Calculated properties

1. Li2GeF6 (P42/mnm), substitutional Tm on the Li site: HSE06 (remark: 4f levels left out) (2+/0) level relative to the valence band maximum 5.67 eV, (2+/0) level's depth below the conduction band minimum 3.14 eV, (0/2-) level relative to the valence band maximum 7.14 eV, (0/2-) level's depth below the conduction band minimum 1.67 eV
2. beta-Si3N4, complex of an interstitial O atom and substitutional C on the Si site: HSE06 (remark: C_Si–O_i(0) can rearrange into a lower defect; C_Si–O_i can rearrange into a lower defect) (0/2-) level relative to the valence band maximum 2.67 eV, (0/2-) level's depth below the conduction band minimum 3.10 eV
3. SrWO4 (P4/nbm), substitutional C on the O site: r2SCAN with HSE06 band edges (+/0) level relative to the valence band maximum 2.57 eV, (+/0) level's depth below the conduction band minimum 2.77 eV, (0/-) level relative to the valence band maximum 4.14 eV, (0/-) level's depth below the conduction band minimum 1.20 eV, (-/2-) level relative to the valence band maximum 4.21 eV, (-/2-) level's depth below the conduction band minimum 1.13 eV
4. rhombohedral Ba2BiSbO6, substitutional Dy on the Bi site: HSE06 (remark: 4f levels left out) (0/2-) level relative to the valence band maximum 2.80 eV, (0/2-) level's depth below the conduction band minimum 0.06 eV
5. Ca2V2O7 (C2/m), substitutional Si on the vanadium site: HSE06 (0/-) level relative to the valence band maximum 1.54 eV, (0/-) level's depth below the conduction band minimum 3.24 eV
6. Sr2CaP2 (Ibam), Cr on Ca's site: HSE06 (2+/+) level relative to the valence band maximum 0.02 eV, (2+/+) level's depth below the conduction band minimum 1.94 eV, (+/0) level relative to the valence band maximum 0.53 eV, (+/0) level's depth below the conduction band minimum 1.43 eV, (0/-) level relative to the valence band maximum 1.13 eV, (0/-) level's depth below the conduction band minimum 0.83 eV
7. AgZnPO4 (P21), substitutional C on the O site, Wyckoff position 2a (0.33, 0.47, 0.16): HSE06 (2+/+) level relative to the valence band maximum 0.74 eV, (2+/+) level's depth below the conduction band minimum 3.15 eV, (+/0) level relative to the valence band maximum 0.90 eV, (+/0) level's depth below the conduction band minimum 2.99 eV, (0/-) level relative to the valence band maximum 2.58 eV, (0/-) level's depth below the conduction band minimum 1.31 eV
8. chalcopyrite CuAlS2 (I-42d), interstitial Al: HSE06 (remark: further charges may be stable) (+/0) level relative to the valence band maximum 2.49 eV, (+/0) level's depth below the conduction band minimum 0.67 eV, (0/-) level relative to the valence band maximum 2.87 eV, (0/-) level's depth below the conduction band minimum 0.29 eV
9. La2Ti2SiO9 (C2/m), vacancy on the La sublattice, crystallographic site 4i, (x, y, z) = (0.11, 0, 0.69): r2SCAN with HSE06 band edges (2+/-) level relative to the valence band maximum 1.51 eV, (2+/-) level's depth below the conduction band minimum 2.74 eV, (-/2-) level relative to the valence band maximum 1.55 eV, (-/2-) level's depth below the conduction band minimum 2.70 eV, (2-/3-) level relative to the valence band maximum 1.67 eV, (2-/3-) level's depth below the conduction band minimum 2.58 eV
10. MgCd3Te4 (P-43m), substitutional In on the Cd site: DD-RSH-CAM (remark: further charges may be stable) (+/0) level relative to the valence band maximum 2.30 eV, (+/0) level's depth below the conduction band minimum 0.16 eV, (0/-) level relative to the valence band maximum 2.33 eV, (0/-) level's depth below the conduction band minimum 0.13 eV
11. CuHg2BS4 (I-4), vacancy on the Cu sublattice: DD-RSH-CAM (0/-) level relative to the valence band maximum 0.61 eV, (0/-) level's depth below the conduction band minimum 0.89 eV
12. Nb3Sb2Te5 (I-43m), vacancy on the Te sublattice, Wyck. 8c, x/a = 0.34, y/b = 0.34, z/c = 0.34: HSE06 (2+/+) level relative to the valence band maximum 0.17 eV, (2+/+) level's depth below the conduction band minimum 1.08 eV, (+/0) level relative to the valence band maximum 0.57 eV, (+/0) level's depth below the conduction band minimum 0.68 eV, (0/-) level relative to the valence band maximum 0.89 eV, (0/-) level's depth below the conduction band minimum 0.36 eV
13. CaZn2Sb2 (P-3m1), Sb-on-Zn antisite defect: r2SCAN+rVV10 with HSE06 band edges (remark: further charges may be stable) (+/-) level relative to the valence band maximum 0.26 eV, (+/-) level's depth below the conduction band minimum 0.24 eV
14. IrF3 (R-3c), substitutional vanadium on the Ir site: r2SCAN with HSE06 band edges (remark: further charges may be stable) (0/-) level relative to the valence band maximum 2.47 eV
15. 2H-SnS2 (P-3m1), substitutional F on the S site: DD-RSH-CAM (remark: further charges may be stable) (+/-) level relative to the valence band maximum 2.41 eV, (+/-) level's depth below the conduction band minimum 0.38 eV
16. SrNb2O6 (P21/c), Mn on Nb's site, site 4e at 0.01 0.53 0.14: HSE06 (remark: further charges may be stable) (2+/0) level relative to the valence band maximum 0.73 eV, (2+/0) level's depth below the conduction band minimum 3.80 eV, (0/-) level relative to the valence band maximum 1.01 eV, (0/-) level's depth below the conduction band minimum 3.52 eV, (-/2-) level relative to the valence band maximum 2.74 eV, (-/2-) level's depth below the conduction band minimum 1.79 eV
17. KSi2P3 (C2/c), vacancy on the Si sublattice, at (0, 0.06, 0.25) on a 4e lattice site: HSE06 (2+/0) level relative to the valence band maximum 0.23 eV, (2+/0) level's depth below the conduction band minimum 1.45 eV, (0/2-) level relative to the valence band maximum 1.66 eV, (0/2-) level's depth below the conduction band minimum 0.02 eV
18. monoclinic HfO2 (P21/c), complex of a vacancy on the O sublattice and substitutional Mg on the Hf site: HSE06 (0/-) level relative to the valence band maximum 4.45 eV, (0/-) level's depth below the conduction band minimum 1.24 eV, (-/2-) level relative to the valence band maximum 4.98 eV, (-/2-) level's depth below the conduction band minimum 0.71 eV
19. GeAs2O4 (P21/c), substitutional N on the O site, at (0.17, 0.23, 0.81) on a 4e lattice site: HSE06 (remark: further charges may be stable) (+/-) level relative to the valence band maximum 1.11 eV, (+/-) level's depth below the conduction band minimum 2.87 eV
20. GeSiO4 (P3121), interstitial H atom: HSE06 (+/-) level relative to the valence band maximum 4.71 eV, (+/-) level's depth below the conduction band minimum 1.79 eV
21. AgCuCdSiS4 (I-4), Ho on Cd's site: DD-RSH-CAM (remark: 4f levels left out) (+/0) level relative to the valence band maximum 2.64 eV, (+/0) level's depth below the conduction band minimum 0.07 eV
22. La4Al2O9 (P21/c), substitutional Mg on the La site, at (0.47, 0.58, 0.19) on a 4e lattice site: r2SCAN with HSE06 band edges (0/-) level relative to the valence band maximum 1.36 eV, (0/-) level's depth below the conduction band minimum 4.35 eV
23. Ta2Pd3Se8 (Pbam), W on Ta's site: DD-RSH-CAM (+/0) level relative to the valence band maximum 0.84 eV, (+/0) level's depth below the conduction band minimum 0.41 eV
24. h-BN (P63/mmc), C on N's site next to Mg on B's site: HSE06 (remark: C_N–Mg_B(-1) has rearranged away from the named sites; C_N–Mg_B(-2) has rearranged away from the named sites) (-/2-) level relative to the valence band maximum 2.67 eV, (-/2-) level's depth below the conduction band minimum 2.88 eV